Ti2S3 (R-3, rhombohedral), (0001) slab, terminated by a half-occupied layer of Ti over 3 S / r2SCAN / average surface stress (f_xx + f_yy)/2 (positive in tension): -0.7 N/m
LaMg11Ag (C2/m), (010) surface, ending in half a plane of Mg over 2 Mg and 2 Mg / r2SCAN / average surface stress (f_xx + f_yy)/2 (positive in tension): 0.5 N/m
In6SbO12 (R-3), (0001) surface, ending in 3 O over 3 O and 3 In / r2SCAN / average surface stress (f_xx + f_yy)/2 (positive in tension): 3.0 N/m
Ti6In2N (P-3m1, trigonal), (10-10) slab, terminated by TiIn over 2 Ti / r2SCAN / average surface stress (f_xx + f_yy)/2 (positive in tension): 0.6 N/m
Bi2AsS2 (C2/m, monoclinic), (100) slab, terminated by S over Bi and As / r2SCAN+rVV10 / average surface stress (f_xx + f_yy)/2 (positive in tension): 0.9 N/m
V6SiSb (Pm-3, cubic), (110) slab, terminated by a half-occupied layer of V over V / r2SCAN / average surface stress (f_xx + f_yy)/2 (positive in tension): 0.6 N/m
BaCaZn2Ge2 (P-3m1, trigonal), (10-11) slab, terminated by a half-occupied layer of Ca over Zn / r2SCAN / average surface stress (f_xx + f_yy)/2 (positive in tension): 1.1 N/m
HfCoGe (Pnma, orthorhombic), (101) slab, terminated by Ge over 2 Hf / r2SCAN / average surface stress (f_xx + f_yy)/2 (positive in tension): 0.9 N/m
Ruddlesden-Popper Sr3Fe2O7, (103) slab, terminated by O over a half-occupied layer of Sr and FeO / r2SCAN / average surface stress (f_xx + f_yy)/2 (positive in tension): -0.1 N/m
MgAl2 (I41/amd, tetragonal), (001) slab, terminated by MgAl over 2 Al / r2SCAN / average surface stress (f_xx + f_yy)/2 (positive in tension): 1.8 N/m
Sr2Pt(OH)8 (P21/c, monoclinic), (010) slab, terminated by H over O / r2SCAN / average surface stress (f_xx + f_yy)/2 (positive in tension): 0.7 N/m
NpAl2 (Fd-3m, cubic), (100) slab, terminated by a half-occupied layer of Al over Np / r2SCAN / average surface stress (f_xx + f_yy)/2 (positive in tension): 1.5 N/m